DFT results

LaPtGe$_2$ in #63, (001) face, d$_{slab}$ = 4.4 Å / HSE06 / theoretical electronic band gap 0.0 eV
SrZn$_2$MoN$_4$ in #31 / r2SCAN / net magnetic moment μ 0.0 μB per atom